Calculated properties

formula, space group, case, method, remark, result
K3PBr6, Fm-3m, under an applied pressure of 1 GPa, HSE06, -, calculated energy band gap 3.24 eV
NiPd2, I4/mcm, -, PBE, -, ρ 10.49 g cm⁻³; formation energy ΔEcp relative to the most competing phases 90 meV/atom; E_coh 3.97 eV atom⁻¹; DOS at EF 1.74 per eV per atom
CaBa3, Pm-3m, -, LDA, -, density of states within about 0.2 eV of the Fermi energy 1.942 states/eV per atom
Sr2PdO3, Immm, -, PBE, -, calculated energy band gap 0.26 eV
HfNbSi, P3m1, -, PBEsol, -, "lowest optical-branch frequency at the BZ center (negative for an imaginary mode) 142.9 cm^-1; phonon contribution to the basal-plane electrical resistivity at 300 K 24.26 uOhm cm; ρc (phonon-limited, 300 K) 45.31 uOhm cm; λe-ph 0.473; average distance an electron travels between collisions at 300 K 4.485 nm"
BaAgO2Br, Fmmm, -, r2SCAN+rVV10, -, shear modulus 19.2 GPa; Young's modulus E 51 GPa
YNi2, P6/mmm, -, r2SCAN, -, largest atomic magnetic moment 0.40 μB; magnetization 0.00 T; absolute spin polarisation at the Fermi level 0.0 %; min(E_non-FM) − EFM -4 meV per magnetic atom
Sr2Ge2SeS3, P21, -, HSE06, -, Eg^HSE06 2.24 eV
La2Rh9Ga6, P6/mmm, -, r2SCAN, -, volume per atom 18.4 A^3/atom
ScAlN2, P3m1, -, PBEsol, without LO-TO splitting, maximum zone-center phonon frequency (no LO-TO splitting) 745 cm^-1
rock-salt BaSe, Fm-3m, -1% uniaxial strain along [111], rev-vdW-DF2, -, E(ε) − E(0) 0.490 meV/atom; uniaxial normal stress (compression negative) -0.418 GPa
EuCl5, Cmmm, -, r2SCAN+rVV10, -, volume per atom 27.5 A^3/atom
Cs2PO3, C2/m, -, HSE06, -, calculated lowest direct bandgap 5.29 eV
SiGe, P-6m2, -, PBEsol, doubtful: the gap is so narrow that the bands may be inverted, CBM effective mass 0.39 m_e
BaZn2Si2, I4/mmm, -, "r2SCAN, from the optical spectrum", -, plasma frequency of the conduction electrons 3.90 eV
CsRbK2Pt2, P-3m1, -, r2SCAN+rVV10, -, calculated lowest direct bandgap 1.84 eV
zinc oxide (ZnO), F-43m, "(111) biaxial strain, ε∥ = +3%, ε⊥ = 0", LDA, -, E(ε) − E(0) 22.10 meV/atom; mean biaxial stress (tension positive) 9.659 GPa
NiCuAl2, P2/m, -, PBE, -, density of states within about 0.4 eV of the Fermi energy 0.370 states/eV per atom
Li2ZnSn5, I-42d, -, r2SCAN, -, volume per atom 27.1 A^3/atom
MgSeO4, Cmcm, -, PBE, -, lowest optical-branch frequency at the BZ center (negative for an imaginary mode) 113.1 cm^-1
Mg2Ir3Ge, P63/mmc, -, "a learned potential, quasi-harmonic to first order, on a structure that the potential relaxed and DFT didn't", -, direction-averaged linear CTE at 300 K (MLIP) 12.1 10⁻⁶/K; linear thermal expansivity α averaged over 300–1000 K with a machine-learned force field 12.5 10⁻⁶/K; thermodynamic Grüneisen parameter at 300 K computed with a machine-learned interatomic potential 2.62; thermal pressure coefficient at 300 K from a machine-learning potential 6.47 MPa/K; MLIP-predicted coefficient of thermal expansion αa at 300 K 14.3 10⁻⁶/K; b-axis CTE at 300 K (ML potential) 14.3 10⁻⁶/K
NiGe2Se4, P2/m, -, HSE06, -, calculated lowest direct bandgap 1.86 eV
Lu2TaO4(AsO4), P2/c, -, HSE06, -, calculated lowest direct bandgap 5.76 eV
RhAl3, Pm-3m, "(111) surface, 11.1 Å film", WC, -, calculated energy band gap 0.00 eV